Simulation summary

formula & symmetry & method & result \\
\hline
monoclinic Ba5SrTe6 & C2/m & r2SCAN+rVV10 & average Bader volume of Ba 29.6 Å^3; average Bader volume of Sr 21.7 Å^3; average Bader volume of Te 56.0 Å^3 \\
hexagonal FeWN2 & P6_3/mmc & r²SCAN & maximum on-site magnetic moment 3.41 μB; saturation magnetization 1.19 T; absolute spin polarisation at the Fermi level 100 %; FM stabilisation energy against the most favourable competing order 17.6 meV per magnetic atom \\
cubic RuNi3Si8 & Pm-3m & MACE-MPA-0 (machine-learned potential) & average volume per atom 13.9 Å³/atom \\
bcc Na(111) grown on orthorhombic Pd3Te2(021) & - & r2SCAN+rVV10 & d_min (film–substrate) 2.77 Å \\
trigonal Ta3TeI4Cl3 & P3m1 & r2SCAN+rVV10 & average volume per atom 29.2 Å³/atom \\
AlPbO3 & P-31m & r²SCAN & lowest q = 0 optical phonon frequency ν_opt (minus sign if imaginary) 79.70 cm⁻¹ \\
Pt9SnSb2 & P2/m & r²SCAN & avg. Bader charge (Pt) -0.36 e; avg. Bader charge (Sn) 1.27 e; avg. Bader charge (Sb) 1.00 e \\
orthorhombic PtAg4Cu3 & Pmmm & PBEsol & bulk modulus B_0 150 GPa \\